Zr5Ni2Ag (P-4m2) was studied in SevenNet-0 (machine-learned potential), where its bulk modulus K equals 86 GPa.